DFT results

| Formula | Method | Remark | Phonon contribution to the entropy at 300 K [k_B per atom] | Zero-point energy per atom [meV atom⁻¹] |
|---|---|---|---|---|
| glassy In0.5Si0.3W0.2O1.95 | r²SCAN+rVV10 | a learned potential made the glass | 2.38 | 77.7 |
| glassy Si0.38Ge0.31Se0.31 | r²SCAN+rVV10 | a learned potential made the glass | 3.73 | 40.8 |
| glassy Si0.22Zr0.18Zn0.06Te0.54O1.94 | r²SCAN+rVV10 | a learned potential made the glass | 2.54 | 72.1 |
| glassy silicon aluminum oxynitride (Si0.64Al0.36O0.693N0.751) | r²SCAN+rVV10 | a learned potential made the glass | 1.41 | 103 |
| glassy aluminum hafnium oxynitride (Al0.56Hf0.44O0.772N0.632) | r²SCAN+rVV10 | a learned potential made the glass | 1.98 | 80.5 |
| glassy Ge0.37S0.31As0.26Ga0.06 | r²SCAN+rVV10 | a learned potential made the glass | 4.04 | 34.6 |
| a-Ta-Al (50 at.% Al, balance Ta) | r2SCAN | a learned potential made the glass; some cells are partly ordered | 3.73 | 38.4 |
| a-Fe0.41Co0.28B0.19P0.12 | r2SCAN | a learned potential made the glass | 2.89 | 51.7 |
| glassy In0.71Al0.22Zn0.07O1.46 | r²SCAN+rVV10 | a learned potential made the glass | 2.48 | 66.3 |
| glassy Se0.44Ge0.24Sb0.19S0.13 | r²SCAN+rVV10 | a learned potential made the glass | 4.83 | 27.6 |
| amorphous Si50Bi39Hf11 oxide | r²SCAN+rVV10 | a learned potential made the glass | 2.45 | 80.1 |
| amorphous Hf64Sc28Zr8 oxynitride with 22% N | r²SCAN+rVV10 | a learned potential made the glass | 2.39 | 67.6 |